Computed values

r2SCAN+rVV10 predicts that Bi2NpO6Cl [P-3m1] has a density of 5.66 g/cm³ and a cohesive energy of 4.54 eV/atom.
r²SCAN gives Ti3Pd3GeP2 [P-62m] a density of 7.48 g/cm³, a cohesive energy of 5.00 eV/atom and a states at Fermi level of 0.65 per eV per atom.
r2SCAN+U predicts that Ra2TiTcO6 [Amm2] has a density of 8.45 g/cm³ and an energy above competing phases of 20 meV/atom.
r2SCAN+rVV10 gives LaIBr2 [Cmcm] a density of 5.46 g/cm³ and a cohesive energy of 4.27 eV/atom.
r²SCAN gives Na2LiAlF6 [R-3] a density of 3.09 g/cm³, an energy above competing phases of 8 meV/atom and a cohesive energy of 4.69 eV/atom.
r²SCAN gives Li2CoOS [Pmma] a density of 3.51 g/cm³ and an energy above competing phases of 86 meV/atom.
r²SCAN predicts that LiAgGa2 [Fm-3m] has a density of 6.57 g/cm³ and a states at Fermi level of 0.27 per eV per atom.
r²SCAN gives Th2Be2C [R-3m] a density of 8.93 g/cm³, an energy above competing phases of 150 meV/atom, a cohesive energy of 5.52 eV/atom and a states at Fermi level of 0.90 per eV per atom.
r2SCAN+rVV10 predicts that RbLuAgTe4 [P4/nmm] has a density of 6.85 g/cm³, an energy above competing phases of 51 meV/atom, a cohesive energy of 3.52 eV/atom and a states at Fermi level of 0.25 per eV per atom.
r2SCAN+U gives TiTaWO6 [P1] a density of 8.49 g/cm³ and an energy above competing phases of 72 meV/atom.
r²SCAN gives LaNi4Zn [F-43m] a density of 8.50 g/cm³, a cohesive energy of 4.24 eV/atom and a states at Fermi level of 0.46 per eV per atom.
r²SCAN predicts that TmIr3B2 [P6/mmm] has a density of 16.08 g/cm³, an energy above competing phases of 0 meV/atom and a states at Fermi level of 0.30 per eV per atom.
r²SCAN gives La2Ac3Sb3As [P63/mcm] a density of 7.64 g/cm³, an energy above competing phases of 81 meV/atom, a cohesive energy of 4.56 eV/atom and a states at Fermi level of 0.45 per eV per atom.
r²SCAN predicts that U2TaC3 [P63/mmc] has a density of 14.35 g/cm³, an energy above competing phases of 27 meV/atom, a cohesive energy of 7.41 eV/atom and a states at Fermi level of 0.75 per eV per atom.
r²SCAN predicts that Li2TmCuO4 [C2/m] has a density of 6.21 g/cm³ and an energy above competing phases of 82 meV/atom.
r²SCAN gives SrEu2Cl6 [I4/mmm] a density of 3.96 g/cm³, an energy above competing phases of 6 meV/atom and a cohesive energy of 4.33 eV/atom.